{"compound": "Fe9Si", "space_group": "P4/mmm", "system": "double counting: fixed, bands: pbesol, kelvin: 600", "method": "PBEsol+DMFT at 600 K with a fixed double counting", "magnetic-ion character at the poorer band edge in DMFT, set to 0 if gapless or if a wide band determines the gap [%]": 0.00, "mean long-time local moment on iron in dynamical mean-field theory [μB]": 1.68}
{"compound": "FeSi-type manganese silicide", "method": "PBEsol+DMFT at 600 K with a fixed double counting", "magnetic-ion character at the poorer band edge in DMFT, set to 0 if gapless or if a wide band determines the gap [%]": 0.00, "mean long-time local moment on manganese in dynamical mean-field theory [μB]": 0.81}
{"compound": "Ca2CuNiN2", "space_group": "Pmmm", "system": "double counting: fixed, bands: r2scan, kelvin: 600", "method": "r²SCAN+DMFT at 600 K with a fixed double counting", "magnetic-ion character at the poorer band edge in DMFT, set to 0 if gapless or if a wide band determines the gap [%]": 0.00}
{"compound": "Fe2YSi2", "space_group": "I4/mmm", "system": "u: 6.5, double counting: fixed, bands: pbesol, kelvin: 600", "method": "PBEsol+DMFT at 600 K with U = 6.5 eV and a fixed double counting", "magnetic-ion character at the poorer band edge in DMFT, set to 0 if gapless or if a wide band determines the gap [%]": 0.00}
{"compound": "Al16Fe7Ti6", "space_group": "Fm-3m", "method": "r²SCAN+DMFT at 600 K with a fixed double counting", "magnetic-ion character at the poorer band edge in DMFT, set to 0 if gapless or if a wide band determines the gap [%]": 0.00}
{"compound": "C14 Co3Mo2Si", "system": "double counting: fixed, bands: r2scan, kelvin: 600", "method": "r²SCAN+DMFT at 600 K with a fixed double counting", "magnetic-ion character at the poorer band edge in DMFT, set to 0 if gapless or if a wide band determines the gap [%]": 0.00}
{"compound": "FeW13Ti2", "space_group": "R-3m", "system": "double counting: fixed, bands: pbesol, kelvin: 600", "method": "PBEsol+DMFT at 600 K with a fixed double counting", "magnetic-ion character at the poorer band edge in DMFT, set to 0 if gapless or if a wide band determines the gap [%]": 0.00}
{"compound": "Ga4CuMn5", "space_group": "P4/mmm", "system": "double counting: fixed, bands: pbesol, kelvin: 600", "method": "PBEsol+DMFT at 600 K with a fixed double counting", "magnetic-ion character at the poorer band edge in DMFT, set to 0 if gapless or if a wide band determines the gap [%]": 0.00, "mean long-time local moment on manganese in dynamical mean-field theory [μB]": 3.11}
{"compound": "NiCuSr2N2", "space_group": "P21/m", "system": "double counting: following, bands: pbesol, kelvin: 600", "method": "PBEsol+DMFT at 600 K", "magnetic-ion character at the poorer band edge in DMFT, set to 0 if gapless or if a wide band determines the gap [%]": 0.00}
{"compound": "In3Ni2La3", "space_group": "P-62m", "system": "double counting: fixed, bands: r2scan, kelvin: 600", "method": "r²SCAN+DMFT at 600 K with a fixed double counting", "magnetic-ion character at the poorer band edge in DMFT, set to 0 if gapless or if a wide band determines the gap [%]": 0.00}
{"compound": "MnBeO2", "space_group": "Pna21", "system": "double counting: following, bands: pbesol, kelvin: 600", "method": "PBEsol+DMFT at 600 K", "magnetic-ion character at the poorer band edge in DMFT, set to 0 if gapless or if a wide band determines the gap [%]": 0.00}
{"compound": "Mo2C", "space_group": "Pbcn", "method": "r²SCAN+DMFT at 600 K with a fixed double counting", "magnetic-ion character at the poorer band edge in DMFT, set to 0 if gapless or if a wide band determines the gap [%]": 0.00}
{"compound": "MoNi", "space_group": "P4/nmm", "system": "double counting: fixed, bands: r2scan, kelvin: 600", "method": "r²SCAN+DMFT at 600 K with a fixed double counting", "magnetic-ion character at the poorer band edge in DMFT, set to 0 if gapless or if a wide band determines the gap [%]": 0.00}
{"compound": "Tb2Cr2C3", "space_group": "C2/m", "system": "u: 3.2, double counting: fixed, bands: r2scan, kelvin: 600", "method": "r²SCAN+DMFT at 600 K with U = 3.2 eV and a fixed double counting", "remark": "4f levels left out", "magnetic-ion character at the poorer band edge in DMFT, set to 0 if gapless or if a wide band determines the gap [%]": 0.00}
{"compound": "Zr3Mn2GaN", "space_group": "Fd-3m", "system": "double counting: fixed, bands: r2scan, kelvin: 600", "method": "r²SCAN+DMFT at 600 K with a fixed double counting", "magnetic-ion character at the poorer band edge in DMFT, set to 0 if gapless or if a wide band determines the gap [%]": 0.00}
{"compound": "CoFeB", "space_group": "Fmmm", "system": "double counting: fixed, kelvin: 600", "method": "r²SCAN+DMFT at 600 K with a fixed double counting", "magnetic-ion character at the poorer band edge in DMFT, set to 0 if gapless or if a wide band determines the gap [%]": 0.00}
{"compound": "Co3Cr5P4", "space_group": "Pm", "system": "double counting: fixed, bands: r2scan, kelvin: 600", "method": "r²SCAN+DMFT at 600 K with a fixed double counting", "magnetic-ion character at the poorer band edge in DMFT, set to 0 if gapless or if a wide band determines the gap [%]": 0.00}
{"compound": "MnBi3O7", "space_group": "Pm", "method": "PBEsol+DMFT at 600 K", "magnetic-ion character at the poorer band edge in DMFT, set to 0 if gapless or if a wide band determines the gap [%]": 24}
{"compound": "Ga8PdMn3", "space_group": "P4/mmm", "system": "double counting: fixed, bands: pbesol, kelvin: 600", "method": "PBEsol+DMFT at 600 K with a fixed double counting", "magnetic-ion character at the poorer band edge in DMFT, set to 0 if gapless or if a wide band determines the gap [%]": 0.00}
{"compound": "TiScMgS4", "space_group": "Imma", "system": "double counting: fixed, bands: r2scan, kelvin: 600", "method": "r²SCAN+DMFT at 600 K with a fixed double counting", "magnetic-ion character at the poorer band edge in DMFT, set to 0 if gapless or if a wide band determines the gap [%]": 0.00}
{"compound": "SnFe6Sb", "space_group": "P-6m2", "system": "double counting: fixed, bands: r2scan, kelvin: 300", "method": "r²SCAN+DMFT at 300 K with a fixed double counting", "magnetic-ion character at the poorer band edge in DMFT, set to 0 if gapless or if a wide band determines the gap [%]": 0.00}
{"compound": "Fe4TaHf", "space_group": "P-3m1", "method": "PBEsol+DMFT at 600 K with a fixed double counting", "magnetic-ion character at the poorer band edge in DMFT, set to 0 if gapless or if a wide band determines the gap [%]": 0.00, "mean long-time local moment on iron in dynamical mean-field theory [μB]": 0.77}
{"compound": "TiNb2O6", "space_group": "P321", "method": "r²SCAN+DMFT at 600 K", "magnetic-ion character at the poorer band edge in DMFT, set to 0 if gapless or if a wide band determines the gap [%]": 0.00}
{"compound": "Fe2Ta", "space_group": "P63/mmc", "method": "r²SCAN+DMFT at 600 K with a fixed double counting", "magnetic-ion character at the poorer band edge in DMFT, set to 0 if gapless or if a wide band determines the gap [%]": 0.00}
{"compound": "Mn4Ca3NaTe8", "space_group": "R-3m", "system": "double counting: fixed, bands: r2scan, kelvin: 600", "method": "r²SCAN+DMFT at 600 K with a fixed double counting", "magnetic-ion character at the poorer band edge in DMFT, set to 0 if gapless or if a wide band determines the gap [%]": 0.00, "mean long-time local moment on manganese in dynamical mean-field theory [μB]": 4.47}
{"compound": "RuVAs", "space_group": "P-62m", "system": "double counting: fixed, bands: pbesol, kelvin: 600", "method": "PBEsol+DMFT at 600 K with a fixed double counting", "magnetic-ion character at the poorer band edge in DMFT, set to 0 if gapless or if a wide band determines the gap [%]": 0.00}
{"compound": "Fe2CaSi2", "space_group": "I4/mmm", "system": "double counting: fixed, bands: r2scan, kelvin: 600", "method": "r²SCAN+DMFT at 600 K with a fixed double counting", "magnetic-ion character at the poorer band edge in DMFT, set to 0 if gapless or if a wide band determines the gap [%]": 0.00}
{"compound": "SnNbCo2", "space_group": "I4/mmm", "system": "double counting: fixed, bands: pbesol, kelvin: 600", "method": "PBEsol+DMFT at 600 K with a fixed double counting", "magnetic-ion character at the poorer band edge in DMFT, set to 0 if gapless or if a wide band determines the gap [%]": 0.00}
{"compound": "AlCo3Fe2", "space_group": "Cmmm", "method": "PBEsol+DMFT at 600 K with a fixed double counting", "magnetic-ion character at the poorer band edge in DMFT, set to 0 if gapless or if a wide band determines the gap [%]": 0.00, "mean long-time local moment on iron in dynamical mean-field theory [μB]": 2.45}
{"compound": "Fe3GaAl2", "space_group": "Pmmm", "method": "PBEsol+DMFT at 600 K with a fixed double counting", "magnetic-ion character at the poorer band edge in DMFT, set to 0 if gapless or if a wide band determines the gap [%]": 0.00, "mean long-time local moment on iron in dynamical mean-field theory [μB]": 1.35}
{"compound": "AlMn8", "space_group": "Fmmm", "system": "double counting: fixed, bands: r2scan, kelvin: 600", "method": "r²SCAN+DMFT at 600 K with a fixed double counting", "magnetic-ion character at the poorer band edge in DMFT, set to 0 if gapless or if a wide band determines the gap [%]": 0.00, "mean long-time local moment on manganese in dynamical mean-field theory [μB]": 2.93}
{"compound": "FeCoSi", "space_group": "Pnma", "system": "double counting: fixed, bands: pbesol, kelvin: 600", "method": "PBEsol+DMFT at 600 K with a fixed double counting", "magnetic-ion character at the poorer band edge in DMFT, set to 0 if gapless or if a wide band determines the gap [%]": 0.00}